## A15 triniobium germanide (Pm-3n)
r²SCAN results
lattice parameter a: 5.147 angstrom
ρ: 8.556 g cm⁻³
⟨dNN⟩: 2.650 angstrom
distance from germanium to the furthest atom in its first coordination sphere: 2.877 angstrom
measured: a = 5.13 Å (A15), density = 8.47 g/cm³ (β-W type, X-ray density)